Calculated properties

r²SCAN+rVV10 run on rock-salt MgTe finished: shear modulus = 35.3 GPa, Young's modulus (Y) = 86.3 GPa, Poisson's coefficient ν = 0.22, theoretical density = 4.85 g/cm³, bulk modulus −V(∂P/∂V) = 51.8 GPa, universal anisotropy = 0.00; vs experiment: MgTe (wurtzite, P63mc): density = 3.85 g/cm³
DFT-r2SCAN run on monoclinic Ni4Pu in C2/m, no. 12 finished: unscreened plasma frequency = 2.43 eV, Fermi-surface rms average of vF = 1.77 ×10⁵ m/s, electrical resistivity times electron MFP = 20.0 ×10⁻¹⁶ Ω m², lowest free-carrier plasma energy = 2.08 eV, maximum plasma frequency = 2.75 eV, ρ × λ (best axis) = 16.1 ×10⁻¹⁶ Ω m²